{"formula": "CaAu₂F₁₂", "sg": "P4̄m2, no. 115", "xc": "HSE06", "calculated monolayer bandgap Eg [eV]": 4.04}
{"formula": "Sb2S6O21", "sg": "P-1", "xc": "HSE06", "calculated monolayer bandgap Eg [eV]": 6.01}
{"formula": "AgPtCl6", "sg": "C2/c", "xc": "HSE06", "calculated monolayer bandgap Eg [eV]": 1.29}
{"formula": "NiCo₃O₈", "sg": "R3̄m, no. 166", "xc": "HSE06", "calculated monolayer bandgap Eg [eV]": 2.46}
{"formula": "AsP₃", "sg": "Pm, no. 6", "xc": "HSE06", "calculated monolayer bandgap Eg [eV]": 1.50}
{"formula": "FeVCl₆", "sg": "C2/c, no. 15", "xc": "HSE06", "calculated monolayer bandgap Eg [eV]": 2.49}
{"formula": "MgIn₂S₄", "sg": "P1̄, no. 2", "xc": "HSE06", "calculated monolayer bandgap Eg [eV]": 2.95}
{"formula": "ThSe₂Cl₂", "sg": "C2/m, no. 12", "xc": "HSE06", "calculated monolayer bandgap Eg [eV]": 2.94}
{"formula": "ZnHCl", "sg": "P2₁/c, no. 14", "xc": "HSE06", "calculated monolayer bandgap Eg [eV]": 5.46}
{"formula": "Sr2CuO2Br2", "sg": "I4/mmm", "xc": "r2SCAN+rVV10", "calculated monolayer bandgap Eg [eV]": 0.56, "calculated minimum direct band gap of the monolayer [eV]": 1.23}
{"formula": "CaMgBr₄", "sg": "C2/m, no. 12", "xc": "HSE06", "calculated monolayer bandgap Eg [eV]": 5.83}
{"formula": "P₂S₃", "sg": "P2₁/c, no. 14", "xc": "r2SCAN+rVV10", "calculated monolayer bandgap Eg [eV]": 2.73, "calculated minimum direct band gap of the monolayer [eV]": 2.85}
{"formula": "La(NO3)3", "sg": "P21/c", "xc": "HSE06", "calculated monolayer bandgap Eg [eV]": 5.37}
{"formula": "PbLa2I8", "sg": "C2/m", "xc": "HSE06", "calculated monolayer bandgap Eg [eV]": 2.88}
{"formula": "GdI₂Br", "sg": "C2/m, no. 12", "xc": "HSE06", "calculated monolayer bandgap Eg [eV]": 4.10}
{"formula": "SiP", "sg": "P3̄m1, no. 164", "xc": "HSE06", "calculated monolayer bandgap Eg [eV]": 2.41}
{"formula": "Cu₂VS₄", "sg": "P4̄2m, no. 111", "xc": "r2SCAN+rVV10", "calculated monolayer bandgap Eg [eV]": 0.00}
{"formula": "Cd₂ICl₃", "sg": "C2/m, no. 12", "xc": "HSE06", "calculated monolayer bandgap Eg [eV]": 3.90}
{"formula": "FeVTe4", "sg": "C2/m", "xc": "r2SCAN+rVV10", "calculated monolayer bandgap Eg [eV]": 0.00}
{"formula": "Au₂Se", "sg": "P4/nmm, no. 129", "xc": "HSE06", "calculated monolayer bandgap Eg [eV]": 1.22}